Calculated properties

With PBEsol+DMFT, we obtain for TiBr3 (space group R-3) a max. long-lived d moment (PM state) of 0.998 μ_B and a maximum instantaneous local moment of a d shell of 1.453 μ_B.
With r²SCAN, we obtain for Ti3Cu2O (space group P4132) an incompressibility of 164 GPa.
With r²SCAN, we obtain for the (113) surface of HfVIr (space group Cmcm) a surface energy σ of 2.7 J m⁻².
Calculations on Ca2YW2O8(AsO4) (space group I41/a) (at 600 K) with r²SCAN yield a median mean free path of heat-carrying phonons of 4.5 nm, a median phonon group velocity (heat-carrying modes) of 2.3 km/s and a thermal-conductivity-weighted median phonon lifetime of 1.8 ps.
With r2SCAN+U, we obtain for Rb₃Ni₂PaO₆ (space group C2/m) a [101]-direction electron mass of 6.5 mₑ.
Calculations on KCu₂TiCl₈ (space group P-1) with r2SCAN+U+rVV10 yield a shortest Cu–Cl distance of 2.22 Å, a shortest Ti–Cl distance of 2.29 Å and a shortest K–Cl distance of 3.09 Å.
With r²SCAN, we obtain for the (110) surface of MgLaAgIn (space group F-43m) (12.9 Å film) a ⟨dNN⟩ of 3.046 Å, a distance between the top and bottom atomic planes of the slab of 11.06 Å and a closest atom–atom distance of 2.974 Å.
With r2SCAN+U, we obtain for MnPdAsO6 (space group C2/c) a convex hull distance ΔE_hull of 46 meV/atom and a density of 6.06 g/cm^3.